- Sr-Mg-Pd compound SrMg2Pd2 (#139): DFT (r2SCAN) unit cell volume (20 atoms) 448.6 Å³
- C54 RuAl2: DFT (PBEsol) cell volume V 330.3 Å³, number of atoms in the cell 24, volume per atom 13.76 Å³